{"formula": "Sn2SeS", "sg": "Pmc21", "case": "temperature: 900, bands: hse06, carriers: electrons, doping: 19", "xc": "AMSET without the carriers' screening of phonons (r2SCAN's bands fitted to HSE06's, with spin-orbit coupling)", "n-type Seebeck coefficient S (10¹⁹ cm⁻³, 900 K, AMSET) [μV/K]": -354}
{"formula": "cinnabar (HgS)", "sg": "P3_121", "case": "temperature: 900, bands: hse06, carriers: electrons, doping: 19", "xc": "AMSET without the carriers' screening of phonons (r2SCAN's bands fitted to HSE06's, with spin-orbit coupling)", "n-type Seebeck coefficient S (10¹⁹ cm⁻³, 900 K, AMSET) [μV/K]": -369, "maximum n-type power factor at 900 K (AMSET) [μW/(cm K²)]": 10.1, "n-type PF_max at 900 K (AMSET, best axis) [μW/(cm K²)]": 12.6, "best-to-worst-axis S²σ ratio at 900 K from AMSET, at the electron concentration that maximizes the best-axis S²σ": 1.4, "maximum n-type thermoelectric figure of merit at 900 K for an assumed κL": 0.46}
{"formula": "ordered W0.5Mo0.5O3", "sg": "Pc", "case": "temperature: 900, bands: hse06, carriers: electrons, doping: 19", "xc": "AMSET without the carriers' screening of phonons (r2SCAN's bands fitted to HSE06's, with spin-orbit coupling)", "n-type Seebeck coefficient S (10¹⁹ cm⁻³, 900 K, AMSET) [μV/K]": -484, "maximum n-type power factor at 900 K (AMSET) [μW/(cm K²)]": 9.1, "n-type PF_max at 900 K (AMSET, best axis) [μW/(cm K²)]": 11.1, "best-to-worst-axis S²σ ratio at 900 K from AMSET, at the electron concentration that maximizes the best-axis S²σ": 1.6, "maximum n-type thermoelectric figure of merit at 900 K for an assumed κL": 0.49}
{"formula": "1T-ZrSe2", "sg": "P-3m1", "case": "temperature: 900, bands: hse06, carriers: electrons, doping: 19", "xc": "AMSET without the carriers' screening of phonons (r2SCAN's bands fitted to HSE06's, with spin-orbit coupling)", "n-type Seebeck coefficient S (10¹⁹ cm⁻³, 900 K, AMSET) [μV/K]": -439, "n-type PF_max at 900 K (AMSET, best axis) [μW/(cm K²)]": 43.1, "best-to-worst-axis S²σ ratio at 900 K from AMSET, at the electron concentration that maximizes the best-axis S²σ": 23.7}